DFT results

trigonal Fe2OsO6 (space group P-31m, no. 162) / DFT (r2SCAN) / cell volume V (9 atoms) 90.72 Å³
rock-salt TiC (space group Fm-3m) / AM05 / volume of the conventional unit cell 79.08 Å³ / number of formula units Z 4
Ta4ZnAlN2 (space group P-6m2) / HSEsol / unit-cell volume 107.6 Å³ / number of atoms in the cell 8
hexagonal Rh3CuPd2 (space group P-62m, no. 189) / DFT (PBE) / unit cell volume 85.84 Å³ / number of formula units Z 1
TmCuW2O8 (space group P-1) / DFT (r2SCAN) / conventional cell volume 150.6 Å³ / number of formula units Z 1
MnGa2O4 (space group Fd-3m) / DFT (r2SCAN) / conventional cell volume 601.4 Å³ / number of atoms in the cell 56
Na2La2BiCl5 (space group I4/mmm) / rev-vdW-DF2 / unit cell volume (20 atoms) 688.6 Å³
rhombohedral Mn2GaCr3S8 (space group R-3m, no. 166) / DFT (r2SCAN) / cell volume V (hexagonal axes, Z = 3) 781.6 Å³
BaCaAu2 (space group P4/mmm) / DFT (PBEsol) / unit cell volume (4 atoms) 105.2 Å³
orthorhombic Ge2H6O2S (space group Cmcm, no. 63) / r2SCAN+D3(BJ) / conventional cell volume (Z = 4) 611.6 Å³ / volume per atom 13.90 Å³
L21 HfCo2Ga / AM05 / cell volume (Z = 4) 208.8 Å³
hexagonal InGa2As3 (space group P6_3mc, no. 186) / PET-OMAD-S (machine-learned potential) / volume of the conventional unit cell (Z = 2) 294.8 Å³